Simulation summary

Q: What does PBEsol give for PbSrO3 (space group Pm-3m, cubic)?
A: The cell volume (Z = 1) is 75.32 Å³.

Q: What does PBEsol give for NbPSe (space group Immm, orthorhombic)?
A: The cell volume (Z = 4) is 204.3 Å³ and the volume per atom is 17.02 Å³.

Q: What does r2SCAN give for Sc3SiS2 (space group C2/m, monoclinic)?
A: The unit cell volume is 449.8 Å³ and the number of formula units Z is 4.

Task: estimate the r2SCAN result for PbPd2Mg4Pr (space group I4/mmm, tetragonal).
Answer: unit cell volume 715.2 Å³ and number of atoms in the cell 32

Q: What does MACE-MPA-0 (machine-learned potential) give for AuCu3Rb4O8 (space group Cm, monoclinic)?
A: The volume of the unit cell is 669.6 Å³ and the number of formula units Z is 2.

Task: estimate the PET-OMat-S+D3(BJ) (machine-learned potential) result for AuSeCl (space group P-1).
Answer: unit cell volume 157.5 Å³, number of atoms in the cell 6 and volume per atom 26.24 Å³

Q: What does PBEsol give for Al2W3Ta2 (space group R-3m, rhombohedral)?
A: The volume of the unit cell (hexagonal axes, 21 atoms) is 336.0 Å³.

Task: estimate the LDA result for InCl (space group Cmcm, orthorhombic).
Answer: volume of the conventional unit cell (8 atoms) 204.6 Å³

Task: estimate the PBEsol result for Al4NiPtIr2 (space group Pm, monoclinic).
Answer: cell volume 108.7 Å³ and number of formula units Z 1

Task: estimate the HISS+SOC result for Ag2CdSiS2Te2 (space group Fmm2).
Answer: unit-cell volume 851.6 Å³ and number of atoms in the cell 32

Q: What does B3LYP give for In7Zn8GeP8S8 (space group R3m, rhombohedral)?
A: The unit cell volume (hexagonal axes) is 2296 Å³, the number of atoms in the cell is 96 and the volume per atom is 23.92 Å³.

Task: estimate the optB88-vdW result for Re2W2SeTe7 (space group Pm, monoclinic).
Answer: cell volume 316.1 Å³, number of formula units Z 1 and volume per atom 26.34 Å³

Task: estimate the r2SCAN result for SnHf2 (space group C2/m, monoclinic).
Answer: cell volume V 2111 Å³ and number of formula units Z 32

Q: What does r2SCAN give for Pb4Cu4La3 (space group Immm, orthorhombic)?
A: The conventional cell volume (22 atoms) is 527.1 Å³.

Task: estimate the r2SCAN result for Hf5BN4 (space group I4/m, tetragonal).
Answer: unit cell volume (20 atoms) 240.8 Å³

Task: estimate the r2SCAN+rVV10 result for BaAu2SnTe4 (space group I222).
Answer: cell volume V 547.4 Å³ and number of formula units Z 2

Q: What does r2SCAN+rVV10 give for InCuBiSe4 (space group R-3m, rhombohedral)?
A: The unit-cell volume (hexagonal axes) is 1047 Å³ and the number of atoms in the cell is 42.

Task: estimate the r2SCAN result for ZnAgSr2 (space group Fm-3m, cubic).
Answer: cell volume 472.0 Å³, number of formula units Z 4 and volume per atom 29.50 Å³

Task: estimate the PET-OMat-S (machine-learned potential) result for orthorhombic RhGe.
Answer: volume of the unit cell (8 atoms) 124.2 Å³ and volume per atom 15.52 Å³

Q: What does r2SCAN give for Ca2Ba2P2O (space group I4/mmm, tetragonal)?
A: The conventional cell volume is 360.7 Å³, the number of atoms in the cell is 14 and the volume per atom is 25.76 Å³.

Task: estimate the PBEsol result for RhCo2Ti (space group P4/mmm, tetragonal).
Answer: conventional cell volume 47.68 Å³ and number of atoms in the cell 4

Task: estimate the r2SCAN result for Mg2CaSrSi2 (space group Pmn21, orthorhombic).
Answer: unit cell volume 288.2 Å³ and number of formula units Z 2

Q: What does r2SCAN give for Mn3Sc2Si (space group P63/mmc, hexagonal)?
A: The volume of the conventional unit cell is 193.4 Å³ and the number of formula units Z is 2.

Q: What does r2SCAN+rVV10 give for Y2OsI2 (space group R-3m)?
A: The unit cell volume (hexagonal axes) is 464.2 Å³ and the number of formula units Z is 3.

Q: What does PBEsol give for Sn2Au2Ba (space group I4/mmm, tetragonal)?
A: The conventional cell volume is 257.4 Å³ and the number of formula units Z is 2.

Task: estimate the MACE-MPA-0 (machine-learned potential) result for Cd5OSe4 (space group I4/mmm, tetragonal).
Answer: unit cell volume (20 atoms) 439.5 Å³ and volume per atom 21.98 Å³

Q: What does HSE06 give for AlCu5Ru (space group R3m, rhombohedral)?
A: The unit cell volume (hexagonal axes) is 266.0 Å³ and the number of atoms in the cell is 21.

Q: What does revPBE0 give for VLaO4 (space group I41/a, tetragonal)?
A: The unit-cell volume (24 atoms) is 326.0 Å³.

Task: estimate the r2SCAN+D3(BJ) result for C18H12 (space group C2/c, monoclinic).
Answer: cell volume V 1101 Å³ and number of formula units Z 4

Q: What does PET-OMat-S (machine-learned potential) give for CrB-type NbB?
A: The volume of the unit cell (Z = 4) is 92.60 Å³.

Q: What does r2SCAN+rVV10 give for GaFeCs2S4 (space group C2, monoclinic)?
A: The unit cell volume (Z = 2) is 477.1 Å³.

Q: What does r2SCAN give for WNa3H8 (space group I-42m, tetragonal)?
A: The cell volume V (24 atoms) is 248.6 Å³ and the volume per atom is 10.36 Å³.